r2SCAN gives CuYOSe (No. 129) an rms displacement of Se along c at 298 K of 0.092 angstrom and a u_rms of Se perpendicular to c at 298 K of 0.099 angstrom.
r2SCAN+rVV10 predicts that glassy NbBaTeOx (Nb:Ba:Te = 32:9:59) (remark: a learned potential made the glass) has a ρ of 5.101 g/cc, a Young's modulus E of 48.775 GPa, a cation coordination number (mean) of 4.907, a mean bond length ⟨d⟩ of 2.094 angstrom and a formation energy of -1.889 eV/atom.
r2SCAN+rVV10 gives amorphous Al54Si46 oxide (remark: a learned potential made the glass) a Cahill-Pohl minimum thermal conductivity at room temperature of 1.2 W m⁻¹ K⁻¹, a Cahill-Pohl minimum thermal conductivity at high temperature of 1.5 W m⁻¹ K⁻¹, a longitudinal sound velocity v_l of 6.50 km/s and a shear wave velocity of 3.77 km/s.
HSE06 gives Sr_La in hexagonal lanthanum oxide an E(0/−1) - E_VBM of 0.49 eV and an E_CBM - E(0/−1) of 4.81 eV.
r2SCAN predicts that Ni₂LaGeSb (No. 129) has a shear modulus of elasticity of 45 GPa.
HSE06 gives La2MnTiO6 (P21/c) a theoretical electronic band gap of 3.08 eV.
r2SCAN predicts that NiTi₂Ge₂ (No. 11) has a heat of formation of -0.58 eV/atom.
r2SCAN gives SnAl₃Au₄Sr₂ (No. 115) an electric field gradient V_zz at Sr of 2.22 ×10²¹ V/m², an asymmetry parameter η of the Sr EFG tensor of 0.49, a Sr quadrupolar coupling constant C_Q (absolute value) of 16.4 MHz, a position of the highest-frequency peak in the strontium NQR spectrum of 2.67 MHz, an electric field gradient V_zz at Sn of -8.59 ×10²¹ V/m² and an asymmetry parameter η of the Sn EFG tensor of 0.00.
r2SCAN+rVV10 with HSE06 band edges gives the fcc Ni(100)/rhombohedral NaInSe₂(101̄1) contact (remark: this method failed a lab check: a barrier's change between two metals on one substrate) an n-type Schottky barrier height of 0.731 eV and a p-type Schottky barrier height of 1.05 eV.
r2SCAN gives VBi₆O₁₂ (No. 148) an avg. Bader vol. (Bi) of 18.0 Å^3, an avg. Bader vol. (V) of 6.5 Å^3 and an avg. Bader vol. (O) of 13.7 Å^3.
PBEsol gives thortveitite-type indium germanate (No. 12) (+0.5% biaxial strain in the (001) plane) a ΔE vs. the undeformed cell of 0.361 meV/atom and an average in-plane stress (σ_xx + σ_yy)/2 (tensile > 0) of 0.886 GPa.
r2SCAN+rVV10 predicts that SnMgK₂S₄ (No. 82) has a mean Bader effective charge Q_B of K of 0.83 e, a mean Bader effective charge Q_B of Mg of 1.67 e, a mean Bader effective charge Q_B of Sn of 1.60 e and a mean Bader effective charge Q_B of S of -1.23 e.
r2SCAN predicts that AlSr₂ (No. 139) has an Al quadrupolar coupling constant C_Q (absolute value) of 2.39 MHz and a position of the highest-frequency peak in the aluminum NQR spectrum of 0.717 MHz.
PBEsol gives Ru₂Ca₃Sr₅N₈ (No. 1) a theoretical electronic band gap of 0.00 eV.
r2SCAN predicts that Tl₂Au (No. 140) has a mean Bader effective charge Q_B of Au of -0.45 e and a mean Bader effective charge Q_B of Tl of 0.22 e.
r2SCAN+rVV10 gives C₁₆H₂₈CoN₁₀O₁₀ (No. 2) an electric field gradient V_zz at Co of 11.4 ×10²¹ V/m², an asymmetry parameter η of the Co EFG tensor of 0.61, a Co quadrupolar coupling constant C_Q (absolute value) of 116 MHz and a position of the highest-frequency peak in the cobalt NQR spectrum of 23.9 MHz.
r2SCAN gives ZnCd2C3N6 (C2/m) a shortest center-to-vertex distance in the Cd coordination polyhedron of 2.364 angstrom and a longest Cd–X distance (X = first-shell neighbor) of 2.365 angstrom.
r2SCAN predicts that PtMg₂La (No. 63) has an interband contribution to ε_2 at 0.5 eV of 57, an interband contribution to ε_2 at 0.75 eV of 45, an interband contribution to ε_2 at 1 eV of 32, an interband contribution to ε_2 at 1.25 eV of 22, an interband contribution to ε_2 at 1.5 eV of 21 and an interband contribution to ε_2 at 2 eV of 22.
r2SCAN gives CaCo4Ge6 (I-42m) an unscreened Drude plasma frequency ħω_p of 2.67 eV, a minimum unscreened plasma energy over polarizations of 1.64 eV, a lowest plasmon energy ħω_pl of 18.02 eV, a solar absorptance of an opaque sample of 51 %, a visible light transmittance of a 10 nm film of 17 % and a width of the hyperbolic frequency range of 0.00 eV.
r2SCAN+rVV10 gives NaCl-type HoAs(100) deposited on cubic CaS(100), lattice match 2 a minimum atom–atom distance between film and substrate of 2.97 angstrom and an interface dipole barrier of 0.489 eV.
r2SCAN+rVV10 with HSE06 band edges predicts that Sb_Se in antimonselite (antimony selenide) (site 4c at 0.11 0.25 0.96, in the growth that favours it most) (remark: The perfect crystal gains by a distortion that a defect or a carrier set off in another calculation, so it is probably unstable at 0 K, and these numbers are for the undistorted form) has a defect formation enthalpy with the Fermi energy at midgap of 1.26 eV.
r2SCAN with HSE06 band edges predicts that Hg_Cu in GaHg₂CuS₄ (No. 82) (in the growth that favours it most) has a formation energy at the VBM for charge state +1 of -0.53 eV and a formation energy at the VBM for charge state 0 of 0.45 eV.
r2SCAN gives S_As (next to 2 Cu and 2 Ge) in CuGe₂As₃ (No. 8) (1 in 15) an a-axis lattice constant of 6.861 angstrom, a unit-cell edge length b of 11.84 angstrom, a unit-cell parameter c of 3.988 angstrom, a mean dopant–neighbour distance over the 4 closest atoms of 2.335 angstrom and a volume change per atom of -0.224 %.
r2SCAN + SOC gives ZrIn₂Br₆ (No. 128) a valence-band spin splitting of 0.00 meV, a valence-band linear Rashba/Dresselhaus spin-splitting coefficient of 0.00 eV Å, a conduction band spin-splitting energy of 0.00 meV and a spin-splitting coefficient α_CB of 0.00 eV Å.